formula & space group & method & electronic density of states at the Fermi level N(E$_F$) [per eV per atom] \\
\hline
Pt$_4$AgBi & F-43m & r²SCAN & 0.75 \\
WCo$_3$Ni$_4$ & I4/mmm & r²SCAN & 0.71 \\
SrYNi$_2$In$_4$ & Amm2 & r²SCAN & 0.51 \\
Ba2PdPtGa6 & R-3m & r²SCAN & 0.22 \\